Computed values

Au8Ag (I4/mmm, tetragonal) (under uniaxial strain of -1% in the [110] direction) was studied in HSE06, where its electronic density of states near the Fermi level (within about 0.2 eV) equals 0.232 states/eV per atom.
Within r²SCAN, Ba3FeWN5 (Pmma) is found to have a largest site-resolved magnetic moment of 1.96 Bohr magnetons, a volume magnetization μ_0M of 0.00 T and a lowest energy among non-FM spin configurations, referenced to FM of -61 meV per magnetic atom.
Within r²SCAN, Ca2PtGaO6 (P21/c, monoclinic) (T = 600 K) (remark: metallic, and in good metals electrons carry most of the heat; the lattice part leaves out scattering by electrons, so may be too high) is found to have an a-axis lattice thermal conductivity of 3.1 W/(m K), a lattice contribution to the b-axis thermal conductivity of 3.1 W/(m K) and a lattice part of the thermal conductivity along c of 3.4 W/(m K).
Within HSE06, the In–F complex (In(Zn)–F(O)) in zincite (ZnO) is found to have a metastable (+1/+2) defect level above the top of the valence band of 2.52 eV, a metastable (+1/+2) defect level below the bottom of the conduction band of 0.01 eV, a metastable (0/+1) defect level above the top of the valence band of 2.34 eV and a metastable (0/+1) defect level below the bottom of the conduction band of 0.19 eV.
Within r²SCAN+rVV10, I4/mcm Ta2B(211) on Cmce P(010) (remark: this method failed a lab check: work of separation) is found to have an ideal work of separation (W_sep) of 2.67 J m-2.
ordered Li0.5Na0.5AgI2 (I-42m, tetragonal) was studied in LDA (remark: doubtful: it includes the strain energy of another functional's geometry), where its heat of formation equals -0.91 eV/atom.
Within r²SCAN, Hf2CuZn16 (R3m, rhombohedral) is found to have a shear modulus G of 67.8 GPa, a Young's modulus of elasticity of 170 GPa, a transverse contraction ratio of 0.25, a D_calc of 8.89 g cm⁻³, a bulk modulus −V(∂P/∂V) of 115 GPa and a universal anisotropy of 0.02.
Within r²SCAN, Ti8Al (I4/mmm, tetragonal) is found to have a D_calc of 4.42 g cm⁻³.